Simulation summary

Compound  Symmetry  Method  Result
orthorhombic Cd3 Sn1 Te4  No. 74  GGA-PBE  unit cell volume 947.0 Å³; number of atoms in the cell 32
tetragonal Cu4 Pt1  No. 87  r²SCAN  unit cell volume 123.3 Å³; number of atoms in the cell 10
tetragonal Co3 Ni2  No. 123  r2SCAN+rVV10  unit cell volume 105.7 Å³; number of atoms in the cell 10
hexagonal As1 Au1 La1  No. 194  HISS  unit cell volume (Z = 2) 142.2 Å³
cubic Ca1 Fe4 Hf1  No. 216  GGA-PBEsol  unit cell volume 340.7 Å³; number of formula units Z 4
monoclinic Bi4 S5 Se3  No. 8  rev-vdW-DF2  unit cell volume 610.5 Å³; number of formula units Z 2
hexagonal Au1 Be1 Sb1  No. 186  GGA-PBEsol  unit cell volume (6 atoms) 117.6 Å³
cubic Hg1 Li2 Sn1  No. 225  r2SCAN+rVV10  unit cell volume (Z = 4) 291.8 Å³; volume per atom 18.24 Å³
rock-salt SnS  -  PET-OMAD-S (machine-learned potential)  unit cell volume 189.0 Å³; number of formula units Z 4
monoclinic B1 Li1 O2  No. 4  r2SCANh  unit cell volume (Z = 2) 74.56 Å³
monoclinic ordered In0.25Ga0.75Te0.25Se0.75  No. 8  HSE06+D3(BJ)  unit cell volume (16 atoms) 417.9 Å³
tetragonal As1 Ca2 Mg1 N1  No. 123  HSE  unit cell volume 95.90 Å³; number of atoms in the cell 5